First-principles data

At the r2SCAN+rVV10 shifted to the HSE06 gap level, Rb<sub>2</sub>NdPuTe<sub>4</sub> (P2/m, No. 10) shows an index of refraction at 589 nm almost perpendicular to the ab-plane of 2.44, a n (λ = 589 nm, E at 3° to a) of 2.80 and a n (E ∥ b, λ = 589 nm) of 2.81.
According to r2SCAN shifted to the HSE06 gap, AcGeSbO<sub>6</sub> (P-31c, No. 163) has a refractive index at 589 nm (E ⊥ c) of 1.88 and a c-axis refractive index at 589 nm of 1.86.
According to r2SCAN+rVV10 shifted to the HSE06 gap, C<sub>2</sub>H<sub>18</sub>N<sub>18</sub> (P-1, No. 2) has a n (λ = 589 nm, E at 44° to a) of 1.55, a RI at 589 nm (vibration direction 45° from b) of 1.73 and a n (λ = 589 nm, E at 46° to a) of 2.12.
According to r2SCAN+rVV10 shifted to the HSE06 gap, In<sub>4</sub>(P<sub>2</sub>S<sub>6</sub>)<sub>3</sub> (P2<sub>1</sub>/c, No. 14) has a RI (589 nm, ⊥ bc plane) of 2.40, a n (E ∥ b, λ = 589 nm) of 2.74 and a c-axis refractive index at 589 nm of 2.74.